Formula	Space group	Functional	Unit-cell volume (Z = 2) [Å³]
tetragonal Be2SiSe4	I-4, #82	DFT (r2SCAN)	281.0